DFT results

wurtz-kesterite copper zinc silicon sulfide by DFT (r2SCAN) → maximum polar LO phonon wavenumber 530 1/cm
ScIrCo$_4$ [F$\bar{4}$3m] by DFT (PBEsol) (remark: without LO-TO splitting) → highest phonon wavenumber at q = 0 (without LO–TO splitting) 360 1/cm
SrMgAsF [P4/nmm] by DFT (r2SCAN) → one-dimensional rms displacement of Sr atoms at 298 K 0.100 Å, one-dimensional rms displacement of Mg atoms at 298 K 0.096 Å, one-dimensional rms displacement of As atoms at 298 K 0.091 Å, one-dimensional rms displacement of F atoms at 298 K 0.106 Å
PdAg2Zn5 [I4/mmm] by DFT (r2SCAN) → compression modulus 118 GPa
Sr$_3$Au$_2$Sn [P4/mmm], (110) surface, 8.0 Å thick film by hybrid DFT (HSE06) (remark: doubtful: it includes the strain energy of another functional's geometry) → surface energy γ 0.50 J/m^2
Sn2B2O5 [P1] by DFT (r2SCAN) → elastic constant C$_{11}$ 95.4 GPa, elastic constant C$_{12}$ 34.0 GPa, elastic constant C$_{13}$ 25.5 GPa, elastic constant C$_{22}$ 104 GPa, elastic constant C$_{23}$ 27.5 GPa, elastic constant C$_{33}$ 117 GPa
Rb$_2$PtRh$_2$S$_4$ [Fmmm] by DFT (r2SCAN) → N(E$_F$) including spin-orbit coupling 0.31 per eV per atom, cohesive energy E$_c$ including the spin-orbit interaction 4.02 eV/atom
Li$_{13}$P$_4$N$_{10}$Cl$_3$ [Fm$\bar{3}$m] by hybrid DFT (HSE06) → ε$_∞$ 3.32, RI 1.82, birefringence magnitude 0.000, sub-bandgap reflectance 0.085, electronic dipole polarizability 34.6 Å³ per formula unit
HfTi3As2P2 [P3m1] by DFT (r2SCAN) → N(E$_F$) including spin-orbit coupling 0.35 per eV per atom
Sn$_4$GaS$_8$ [F$\bar{4}$3m] by DFT (PBEsol) → calculated bandgap energy 0.00 eV
Tl$_2$MnZr$_2$Te$_6$ [C2/m] by r2SCAN+rVV10 → hole effective mass at 5° from [101] 0.25 m0, hole effective mass at 15° from [10$\bar{1}$] 1.2 m0, effective hole mass parallel to b 1.7 m0
Nb$_3$VO$_{10}$ [P1] by HSE03 → volume per atom 21.2 Å^3/atom
AcSbO2Se [Cmcm] by r2SCAN shifted to the HSE06 gap → index of refraction for a-polarized light (589 nm) 2.70, real part of the refractive index for E ∥ b at 589 nm 2.53, refractive index n in the crystallographic c direction at λ = 589 nm 2.68
bixbyite In2O3 [Ia-3], Sn on In's site next to Zn on In's site by hybrid DFT (HSE06) → E$_b$ (positive = bound) for (Sn$_{In}$-Zn$_{In}$)$^{+}$ from Sn$_{In}^{+}$ + Zn$_{In}^{0}$ 0.16 eV, E$_b$ (positive = bound) for (Sn$_{In}$-Zn$_{In}$)$^{0}$ from Sn$_{In}^{+}$ + Zn$_{In}^{-}$ 0.47 eV
Sc$_2$Rh$_5$SiB$_2$ [P4/mbm] by r2SCAN + SOC (remark: The undoped crystal's own electrons and holes change the coefficient by 10 μV/K or more up to 10²¹ per cm³ at 300 K, up to 10²¹ at 600 K and up to 10²¹ at 900 K, and the second set's often at heavier doping and lower temperature too. Those values, of which some even have their sign reversed, hang on the overlap, and on giving electrons and holes the same relaxation time. r2SCAN can close a real gap. HSE06 gives these bands no gap) → thermoelectric power of the undoped crystal at 300 K with density-of-states scattering -7 uV/K, thermoelectric power of the undoped crystal at 600 K with density-of-states scattering -12 uV/K, thermoelectric power of the undoped crystal at 900 K with density-of-states scattering -19 uV/K
BaIn$_3$Sn$_2$ [C2/m] by DFT (r2SCAN) (remark: metallic, and in good metals electrons carry most of the heat) → Pugh's ratio B/G 2.02, longitudinal sound velocity 3.08 km s⁻¹, shear wave velocity 1.68 km s⁻¹, Debye velocity 1.87 km s⁻¹, Debye temperature 177 K, minimum lattice thermal conductivity 0.36 W m⁻¹ K⁻¹
yttrium carbodiimide (Y$_2$(CN$_2$)$_3$) [R$\bar{3}$c], yttrium self-interstitial by r2SCAN with HSE06 band edges → emission FWHM at 300 K for electron capture in charge state +2 0.69 eV
MgCdZn2O4 [I-42m] by r2SCAN+D3(BJ) → calculated bandgap energy 1.31 eV
Cs$_2$PdH$_6$ [Fm$\bar{3}$m] by hybrid DFT (HSE06) → calculated bandgap energy 4.39 eV
Co$_3$GeSi$_5$ [P3m1] by r2SCAN, from the optical spectrum → Drude plasma frequency 6.12 eV
La4Ni2Pd5 [P2/m] by DFT (r2SCAN) → CIELAB lightness 74, colour parameter a* 1, CIE b* 0.00, C* value in CIELAB color space 1
wurtzite boron nitride by DFT (r2SCAN) → compression modulus 392 GPa; vs experimental value: bulk modulus 410 GPa (wurtzite)
CoCu$_7$ [Fm$\bar{3}$m] by DFT (r2SCAN) → Im ε$_{inter}$ at ħω = 0.5 eV 151, Im ε$_{inter}$ at ħω = 0.75 eV 70, Im ε$_{inter}$ at ħω = 1 eV 36, Im ε$_{inter}$ at ħω = 1.25 eV 30, Im ε$_{inter}$ at ħω = 1.5 eV 18, Im ε$_{inter}$ at ħω = 2 eV 12
wurtzite cadmium selenide, selenium self-interstitial by r2SCAN+rVV10 with HSE06 band edges → ZPL energy for electron capture by the +1 charge state 1.14 eV, Franck-Condon shift d$_{FC}$ for capture of an electron by a center of charge +1 0.32 eV, ⟨ħω⟩ (e⁻ capture, initial q = +1) 18 meV, lower bound to the Huang-Rhys S factor for electron capture at a centre in charge state +1 17.5, classical energy barrier to non-radiative electron capture by the defect in charge state +1 0.52 eV, PL peak position for radiative electron capture by the +1 charge state 0.82 eV
cadmium sulfide (CdS) [P6$_3$mc], silver atom occupying a cadmium lattice site, Wyck. 2b, frac. coords. 1/3 2/3 0.83 by r2SCAN+rVV10 with HSE06 band edges (remark: further charges may be stable) → number of unpaired electrons in the 0 charge state 1, number of unpaired electrons in the -1 charge state 0.00
Gd2MgO2Se2 [P42/nmc] by DFT (r2SCAN) → occupation n_5d per Gd atom 1.3, occupied Gd 5d band center relative to the valence band maximum -3.29 eV, occupation n_4f per Gd atom 7.1, occupied Gd 4f band center relative to the valence band maximum -3.65 eV, occupation n_2p per O atom 4.8, occupied O 2p band center relative to the valence band maximum -3.05 eV
BaTa$_2$Nb$_5$O$_9$ [P4/mmm] by DFT (PBEsol) → shear modulus 138 GPa, E 345 GPa
Ba$_2$Sr$_2$Ca$_3$ [P$\bar{1}$] by DFT (r2SCAN) → compression modulus 12 GPa
Ta$_2$Co$_3$Zn$_2$ [R$\bar{3}$m] by DFT (r2SCAN) → Ta 5d partial density of states at the Fermi level per eV per Ta atom 0.38, Co 3d partial density of states at the Fermi level per eV per Co atom 0.37, Zn 3d partial density of states at the Fermi level per eV per Zn atom 0.010
Li$_3$Pt(OH)S$_2$ [Immm] by DFT (r2SCAN) → ΔH$_f$ -1.22 eV/atom
Y$_5$Bi$_4$S [I4/m], (001) surface, 12.3 Å thick film by MVS → DOS near E$_F$ (about ±0.2 eV) 0.236 states/eV per atom
half-Heusler MgPtSb by DFT (r2SCAN) → compression modulus 105 GPa